Mo2WSe4S2 in No. 156 was studied in r2SCAN+rVV10, where its unit cell volume (9 atoms) equals 183.2 Å³. AlZnYSi in No. 25 was studied in DFT-r2SCAN, where its volume of the unit cell equals 77.52 Å³ and its number of formula units Z equals 1. Y5CuIn4 in P4/mmm was studied in PET-OMat-S (machine-learned potential), where its volume of the conventional unit cell equals 255.1 Å³ and its number of atoms in the cell equals 10. WVBa2O6 in No. 225 was studied in r2SCAN+U, where its unit cell volume (Z = 4) equals 534.0 Å³. Hg2Zn3S5 in C2 was studied in r2SCANh, where its unit cell volume equals 436.2 Å³ and its number of formula units Z equals 2. Within DFT-PBEsol, AgNaCl2 in No. 164 is found to have a conventional cell volume of 251.9 Å³ and a number of atoms in the cell of 12. BiRu2LaO6 in No. 155 was studied in DFT-PBEsol, where its cell volume V (hexagonal axes) equals 360.1 Å³ and its number of atoms in the cell equals 30. Sn2ZnCaLi4 in No. 166 was studied in DFT-PBE, where its cell volume V (hexagonal axes) equals 476.6 Å³ and its number of atoms in the cell equals 24.